DFT results

| compound | space group | functional | result |
|---|---|---|---|
| tetragonal AgBaFSe | P4/nmm, tetragonal | HSE06+D3 | volume of the unit cell (8 atoms) 170.6 Å³; volume per atom 21.33 Å³ |
| monoclinic ordered InOI0.75Br0.25 | Cm, monoclinic | DFT (LDA) | conventional cell volume 536.6 Å³; number of atoms in the cell 24 |
| B2 RuZr | Pm-3m, cubic | PBE0 | unit cell volume 34.34 Å³; number of formula units Z 1 |
| hexagonal barium hydride (BaH2) | P63/mmc, hexagonal | DFT-r2SCAN | unit cell volume 102.3 Å³; number of atoms in the cell 6 |
| orthorhombic ordered AlAs0.25Sb0.75 | Pmm2, orthorhombic | DFT-HSE06 | unit cell volume 221.0 Å³; number of atoms in the cell 8; volume per atom 27.63 Å³ |
| tetragonal BrP2S4Sc | P4/mmm, tetragonal | DFT-PBEsol | unit cell volume 183.6 Å³; number of formula units Z 1 |
| rhombohedral Ga2NP | R3m, rhombohedral | PBE+D3(BJ) | volume of the unit cell (hexagonal axes, Z = 3) 189.7 Å³; volume per atom 15.81 Å³ |
| trigonal Ag-Cu-Al compound Ag2CuAl3 | P3m1, trigonal | DFT-PBEsol | unit cell volume (Z = 1) 92.73 Å³; volume per atom 15.46 Å³ |
| rhombohedral ordered Mg0.5Zn0.5HfPt2 | R-3m, rhombohedral | MACE-MPA-0 (machine-learned potential) | volume of the conventional unit cell (hexagonal axes, 24 atoms) 406.0 Å³ |
| α-quartz GeO2 | P3221 | DFT-PBE | volume of the conventional unit cell (Z = 3) 129.4 Å³; volume per atom 14.38 Å³ |
| Cu2HgSiSe2Te2 | Aem2 | DFT-r2SCAN | unit cell volume (Z = 4) 815.0 Å³ |
| cubic Ca2HfMnO6 (calcium hafnium manganese oxide) | Fm-3m, cubic | PBE+U | volume of the conventional unit cell (40 atoms) 484.8 Å³ |